DFT results

formula; symmetry; theory; result
AgLaO3; Pbcm, No. 57; HSE06 hybrid DFT; calculated lowest direct bandgap 2.74 eV
MgCu2P4; Fddd; HSE06 hybrid DFT; "calculated lowest direct bandgap 0.92 eV; calculated band gap including spin-orbit coupling 0.67 eV"
Ba2O6OsRb; P2_1/c, No. 14; HSE06 hybrid DFT; calculated lowest direct bandgap 1.11 eV
Al2Be2CaN4; P4/m, No. 83; r2SCAN meta-GGA; calculated lowest direct bandgap 3.60 eV
S4TeZr; P2/m, No. 10; HSE06 hybrid DFT; "calculated lowest direct bandgap 1.58 eV; calculated band gap including spin-orbit coupling 1.40 eV; calculated min. direct gap (incl. SOC) 1.49 eV"
O4SiTi; Cmmm, No. 65; HSE06 hybrid DFT; "calculated lowest direct bandgap 2.76 eV; theoretical density 4.29 g/cc; decomposition energy ΔEd (compound minus competing phases) 169 meV per atom"
Ga2O9Y4; P2_1/c, No. 14; HSE06 hybrid DFT; "calculated lowest direct bandgap 5.34 eV; calculated band gap including spin-orbit coupling 5.34 eV"
Be3NbN3; P-6m2; HSE06 hybrid DFT; "calculated lowest direct bandgap 2.25 eV; calculated band gap including spin-orbit coupling 1.97 eV"
Cl7In2Mg2Na; C2/m, No. 12; HSE06 hybrid DFT; "calculated lowest direct bandgap 4.17 eV; calculated band gap including spin-orbit coupling 4.14 eV"
Br8K2NaNp; P2/m, No. 10; HSE06 hybrid DFT; calculated lowest direct bandgap 2.10 eV
CoTiV4O12; C2; HSE06 hybrid DFT; calculated lowest direct bandgap 2.47 eV
NaUO3; Pnma; HSE06 hybrid DFT; calculated lowest direct bandgap 3.78 eV